First-principles data

When Ca2Cu4GeAs3 [P-4m2] is calculated with r²SCAN, the density of states within about 0.4 eV of the Fermi energy is 0.272 states/eV per atom. When Nb₃GaC₂ [P6₃/mmc] is calculated with r2SCAN+SOC, the density of states within about 0.4 eV of the Fermi energy is 0.288 states/eV per atom. We ran r²SCAN on MgMnRh₂ [P4/mmm] and found that its EFG Vzz (Mg) is 0.04 ×10²¹ V/m², its electric field gradient asymmetry η at the magnesium nucleus is 0.17, its Mg quadrupolar coupling constant CQ (absolute value) is 0.198 MHz, its highest Mg NQR frequency is 0.059 MHz, its EFG Vzz (Mn) is -0.33 ×10²¹ V/m² and its electric field gradient asymmetry η at the manganese nucleus is 0.65. We ran r2SCAN+rVV10 on K₂VSe₃ [P-1] and found that its electron m* at 25° relative to [1−1−1] is 3.7 m_e, its electron m* at 14° relative to [11−1] is 5.6 m_e and its electron m* at 23° relative to [1−11] is 29 m_e. When Mg₂Rh₃Al₅ [C2/c] is calculated with r²SCAN, the density of states at the Fermi level is 0.36 per eV per atom. We ran r²SCAN on In₇Te [Fm-3m] (-1.5% uniaxial strain along [110]) (remark: doubtful: the k-mesh, or the interpolation on it, may be too coarse) and found that its density of states within about 0.2 eV of the Fermi energy is 0.352 states/eV per atom, its elastic strain energy is 0.420 meV per atom and its uniaxial normal stress (compression negative) is -0.458 GPa. When p-type transport in alpha-Sr₂V₂O₇ [P-1] is calculated with HSE06+SOC (remark: The holes are so heavy that they may hop rather than move in bands, which the calculation assumes), the (S²σ/τ)_max at T = 300 K is 2.1 ×10¹⁰ W/(m K² s). When CsTl₂Sn₂Cl₇ [Imm2] is calculated with r2SCAN+rVV10, the mean atomic volume is 33.8 Å³/atom.